r²SCAN run on MoTiZr (Imma) finished: volume = 18.5 Å³ per atom
HSE12s run on AgN4NaTa2 (I-4) finished: hole mass (harmonic mean over directions) = 1.077 m_e, energy of mixing from NaTaN2 and AgTaN2 in the I-42d structure = -1.322 meV/atom